Computed values

formula & space group & case & functional & paramagnetic DMFT band gap [eV] & DMFT mass enhancement & γ per formula unit (DMFT) [mJ/(mol K²)] & largest PM-state long-lived site magnetic moment along one axis calculated with DMFT [μB] & maximum root-mean-square z component of the instantaneous local moment in DMFT [μB] \\
\hline
MnNi$_{6}$Zn & P4/mmm & j: 0.2, double counting: fixed, bands: pbesol, kelvin: 600 & PBEsol+DMFT at 600 K with J = 0.2 eV and a fixed double counting, paramagnetic & 0.0 & 1.72 & 58.8 & 0.77 & 1.83 \\